First-principles data

With DFT (r2SCAN), we obtain for Sc2PtZn (space group P4/mmm) a cell volume of 72.16 Å³ and a number of atoms in the cell of 4.
With DFT (r2SCAN), we obtain for Co₂Al₅ (space group No. 194) a unit cell volume (Z = 4) of 377.4 Å³.
With SevenNet-l3i5+D3(BJ) (machine-learned potential), we obtain for ordered Hg₀.₅Zn₀.₅Se (space group No. 160) a unit cell volume (hexagonal axes, 24 atoms) of 625.0 Å³.
With r2SCAN+rVV10, we obtain for K2NaBi (space group P63/mmc) a unit cell volume (8 atoms) of 309.8 Å³.
With DFT-LDA, we obtain for MnP-type nickel germanide a conventional cell volume (Z = 4) of 102.2 Å³.
Calculations on ferroelectric sodium nitrite with DFT (PBE) yield a unit cell volume (8 atoms) of 111.8 Å³.
With vdW-DF3-opt1, we obtain for TaNb₂Ru₆Pt₃ (space group No. 12) a unit cell volume of 352.1 Å³, a number of formula units Z of 2 and a volume per atom of 14.67 Å³.
Calculations on Li₂NdMnCu (space group No. 129) with DFT (PBE) yield a cell volume (Z = 2) of 189.7 Å³.
With DFT (PBE), we obtain for Be(BH₄)H (space group No. 24) a volume of the unit cell of 248.1 Å³ and a number of atoms in the cell of 28.
Calculations on Ti₂BC (space group No. 11) with DFT (r2SCAN) yield a unit-cell volume (8 atoms) of 84.23 Å³.
Calculations on CsRbLi₃Br₅ (space group No. 8) with hybrid DFT (HSE06) yield a cell volume V of 615.8 Å³ and a number of formula units Z of 2.
Calculations on Al4CN2Se (space group I-42m) with hybrid DFT (HSE06) yield a unit cell volume (Z = 2) of 209.3 Å³ and a volume per atom of 13.08 Å³.
With Stillinger-Weber (force field), we obtain for zinc sulfide (space group No. 36) a volume of the unit cell of 158.0 Å³ and a number of atoms in the cell of 8.
With PBE+D3(BJ), we obtain for WSTe (space group No. 8) a volume of the unit cell (Z = 6) of 386.2 Å³.
With r2SCAN+U, we obtain for MnPtF₆ (space group No. 225) a unit cell volume of 513.0 Å³ and a number of atoms in the cell of 32.
Calculations on Al₃O₃N (space group No. 62) with DFT (r2SCAN) yield a volume of the unit cell of 254.0 Å³, a number of atoms in the cell of 28 and a volume per atom of 9.070 Å³.